Simulation summary

lanthanum oxycarbonate (Ama2), n-type carriers
functional: HSE06+SOC
maximum power factor divided by relaxation time at 300 K: 10 ×10¹⁰ W/(m K² s)
maximum power factor divided by relaxation time at 600 K: 23 ×10¹⁰ W/(m K² s)
maximum power factor divided by relaxation time at 900 K: 32 ×10¹⁰ W/(m K² s)

ScTi2N (Cmmm), (110)-oriented surface, Sc termination above Ti and, on the other side, Ti termination above N
functional: r2SCAN
surface energy averaged over both terminations: 1.99 J m⁻²
average tensile surface stress (τ11 + τ22)/2: 0.9 N/m

ordered TiI0.5Cl2.5 (Amm2)
functional: r2SCAN+U+rVV10
volume: 27.3 Å^3/atom

Ca3Zn8Ga (R3m)
functional: r2SCAN
nearest-neighbour spacing d(Zn–Zn): 2.68 angstrom
shortest Zn–Ga distance: 3.01 angstrom
shortest Ca–Zn distance: 3.09 angstrom

vanadium oxytrifluoride (P2_1/c)
functional: r2SCAN+rVV10
magnitude of e²qQ/h at the O site: 1.43 MHz
position of the highest-frequency peak in the oxygen NQR spectrum: 0.389 MHz

Cu2AgZn (P4/mmm)
functional: r2SCAN+rVV10
ΔEf: 0.01 eV atom⁻¹

Nb3Ni4Ge4 (Immm)
functional: r2SCAN
mean Bader charge on niobium atoms: 1.16 e
mean Bader charge on nickel atoms: -0.34 e
mean Bader charge on germanium atoms: -0.53 e

BAl2PAs2 (Immm)
functional: PET-OMat-S (machine-learned potential)
lowest zone-center optical phonon frequency (negative if imaginary): -491.7 cm-1

amorphous hafnium strontium zirconium oxynitride (Hf0.69Sr0.2Zr0.11O1.377N0.282)
functional: r2SCAN
remark: a learned potential made the glass
static relative permittivity: 19.484

Ni3IrPt4 (I4/mmm)
functional: r2SCAN
net magnetization: 0.47 μB/atom

Sn(100)/Nb2O5(110)
functional: r2SCAN+rVV10
remark: this method failed a lab check: a work of adhesion's change between two substrates
work of interfacial separation per unit area: 0.580 J m⁻²
metal–substrate work of adhesion Wa (not exceeding 2σ_metal): 0.576 J m⁻²
equilibrium contact angle: 91.7 degrees

monolayer ZrSe2 on TaN(100)
functional: r2SCAN+rVV10 with HSE06 band edges
remark: this method failed a lab check: a barrier's change between two contacts, against spectra
electron Schottky barrier: 0.23 eV
hole Schottky barrier: 0.812 eV

Sc4Co7Si6 (Im-3m)
functional: r2SCAN
shortest Co–Si distance: 2.34 angstrom
shortest Sc–Co distance: 2.71 angstrom

TiTa (P2_1/m)
functional: r2SCAN
C44: 47.5 GPa
C55: 43.2 GPa
C66: 44.9 GPa
C25: -2.7 GPa

ZrMn2O6 (P-31m)
functional: PBEsol+U
remark: not the ground state
net magnetization: 0.67 μB/atom

NiPd6Zn5 (Cmmm)
functional: r2SCAN
3d-projected local density of states at the Fermi level per eV per nickel atom: 1.28
4d-projected local density of states at the Fermi level per eV per palladium atom: 0.14
3d-projected local density of states at the Fermi level per eV per zinc atom: 0.007